DFT results

Q: What does GGA-PBE give for a cadmium-on-aluminum substitution (next to 2 Ir and 6 Rh) in IrRh₂Al₃ (space group C2/m) (1 in 12) (remark: doubtful)?
A: The density of electronic states g(E) within roughly 0.4 eV on either side of the Fermi level is 0.226 states/eV per atom.

Task: estimate the GGA-PBE result for the (110) surface of MnNiAlSi (space group F-43m) (4.0 Å film) (remark: doubtful).
Answer: density of electronic states g(E) within roughly 0.2 eV on either side of the Fermi level 0.479 states/eV per atom and DOS spin polarization near E_F -25.33 %